First-principles data

r2SCAN meta-GGA predicts that Li1 S3 Te1 Tl1 (Cmcm) has an E$_{hull}$ of 73 meV/atom, a cohesive energy of the solid of 2.93 eV atom⁻¹, a DOS(E$_F$) of 0.09 per eV per atom, a bare linear specific-heat coefficient γ$_b$ of 1.20 mJ/(mol K²), a crystal density of 5.18 g/cm3 and a spin-orbit-corrected formation energy per atom of -0.436 eV atom⁻¹. r2SCAN meta-GGA gives Cu3 Ni1 Y2 (Pmm2) an E$_{hull}$ of 20 meV/atom, a cohesive energy of the solid of 4.35 eV atom⁻¹, a DOS(E$_F$) of 0.65 per eV per atom, a bare linear specific-heat coefficient γ$_b$ of 9.24 mJ/(mol K²) and a crystal density of 6.61 g/cm3. r2SCAN meta-GGA predicts that Au2 Ba8 P1 Pd1 (P2/m) has an E$_{hull}$ of 26 meV/atom, a cohesive energy of the solid of 3.18 eV atom⁻¹, a DOS(E$_F$) of 0.71 per eV per atom, a bare linear specific-heat coefficient γ$_b$ of 20.2 mJ/(mol K²), a crystal density of 4.74 g/cm3 and a spin-orbit-corrected formation energy per atom of -0.629 eV atom⁻¹. PBEsol+DMFT predicts that As1 Co1 Sc2 (Amm2) (-2.4% isotropic strain within the (010) plane) has a γ$_{el}$ of 11.360 mJ/(mol K²).